Crystal, Space group, Theory, Remark, Result
Mn3MgNCl5, P-1, r²SCAN+U+rVV10, -, total spin moment 0.00 μB per formula unit
WV2Hf2O12, Pbcn, r²SCAN, -, total spin moment 0.00 μB/formula unit
BeSr2As2, Ibam, r²SCAN+rVV10, -, total spin moment 0.00 μB per formula unit
Ag2V3TiZr6, I4mm, GGA-PBEsol, doubtful, magnetic moment 0.49 μB/formula unit
ScTaAs2O12S, Cc, r²SCAN, -, net moment 0.00 μB/formula unit
YGe3, Cmmm, r²SCAN, -, net moment 0.00 μB/formula unit
GaSiO3, C2/c, r²SCAN, -, total magnetic moment 0.00 μB/formula unit
Fr4BaU3O12, Im-3, r²SCAN, -, total magnetic moment per formula unit 0.00 μB
HfSb2, P4/nmm, r²SCAN, -, total magnetic moment per formula unit 0.00 Bohr magnetons
AlScBa2SiO7, P21/m, r²SCAN, -, net magnetic moment 0.00 μB/formula unit
NbCrNaS4, P2/m, GGA-PBE, another spin order may be lower, magnetic moment 2.49 μB/formula unit
KAg2SbS4, I-42m, r²SCAN+rVV10, -, net magnetic moment 0.00 μB/formula unit
BiHoTe3, R3m, HSE06+D3, 4f moments left out, net moment per formula unit 0.00 μB
SnAlCuMn, P4mm, r²SCAN, -, total magnetic moment per formula unit 0.00 μB
AlNiSm3O7, P63, r²SCAN, 4f moments left out; the magnetic order is undecided, net moment 2.00 μB/formula unit
CuSrBS4, P42/mnm, r²SCAN, -, net moment per formula unit 0.00 μB